When trigonal KAsP2O8 (space group P-3, no. 147) is calculated with r2SCAN with independent particles and HSE06's gap, at 589 nm, the birefringence at 589 nm, if that lies below the direct gap is 0.053 and the refractive index at 589 nm, if that lies below the direct gap is 1.65.